First-principles data

PET-OMat-S+D3(BJ) (machine-learned potential) gives the strontium tin iodide Sr2SnI6 in C2/m a bulk modulus B_0 of 13 GPa.
r2SCAN+rVV10 shifted to the HSE06 gap gives SnBS3 in P2_1/c a calculated absorption onset relative to the band gap of 0.21 eV, a direct absorption onset at α = 10 μm⁻¹ of 2.93 eV, an optical absorption coefficient for vertical transitions at a wavelength of 589 nm of 0.00 per μm and a η_max of an ideal 0.5 μm thick solar cell (direct transitions only) of 10.4 %.
PBEsol predicts that VFeCoNi in Pmmm (on the lattice of VRuCoNi) (remark: doubtful) has a net spin moment of 0.46 Bohr magnetons per atom.
optB86b-vdW predicts that the molybdenum gallium carbide Mo2GaC in R3m has a cell volume per atom of 13.1 Å³/atom.
BEEF-vdW gives the Ho-Fe-Cu compound HoFe3Cu2 in P6/mmm an average DOS within approximately ±0.2 eV of the Fermi level of 1.719 states/eV per atom, a spin polarisation in the vicinity of the Fermi level of -77.22 % and a maximum site-projected spin moment of 3.452 μB.
r2SCAN+rVV10 predicts that the sodium thallium plutonium iodide NaTl2PuI6 in R3 has a valence-band separation E_v1 − E_v2 within the VBM spin channel of 0.15 eV and a ΔE to VB top of opposite spin of 0.69 eV.
r2SCAN gives the Cr-Co-Ir compound CrCoIr6 in P-6m2 a magnitude of the Co quadrupole coupling constant of 1.98 MHz.
r2SCAN gives CaIn2P2 in P63/mmc a percent a-axis strain at 1% volumetric strain of 0.33 and a per cent change in c-axis length for a unit-cell volume change of 1 per cent of 0.34.
PBEsol+SOC gives the Hf-Zr-Ru-Ni compound HfZrRuNi in P4mm an average DOS within approximately ±0.2 eV of the Fermi level of 0.768 states/eV per atom.
r2SCAN gives TaRuGe in Pnma an enthalpy of formation of -0.40 eV atom⁻¹.
r2SCAN+rVV10 gives Tl3ErSc2Se6 in C2/m a shortest Sc–Se distance of 2.72 Å, a shortest Er–Se distance of 2.81 Å and a shortest Tl–Se distance of 3.23 Å.
HSE06+SOC predicts that holes in PbSe2 in I4/mcm has a maximum S²σ/τ at 600 K for abs(S) ≥ 100 μV/K of 25 ×10¹⁰ W/(m K² s).